Computed values

r2SCAN predicts that MgP2 (Pna2_1) (at 600 K) has a median mean free path (MFP) of heat-conducting phonons of 54 nm, a thermal-conductivity-weighted median phonon group velocity of 3.2 km/s and a median relaxation time τ of the heat carriers of 16 ps. r2SCAN+rVV10 predicts that Al3PSeS2 (Cm) (remark: doubtful) has an orientationally averaged effective hole mass (harmonic average) of 0.956 m_0. r2SCAN gives Sr2CuO2Cl2 (I4/mmm) a centroid of the Sr-projected phonon DOS of 134 1/cm, a centroid of the Cu-projected phonon DOS of 207 1/cm, a centroid of the O-projected phonon DOS of 354 1/cm and a centroid of the Cl-projected phonon DOS of 159 1/cm. HSE06 gives the (010) surface of Bi3AsTe3 (P21/m) (4.3 Å film) (remark: doubtful: it includes the strain energy of another functional's geometry) a surface energy per unit area of 0.15 J/m2.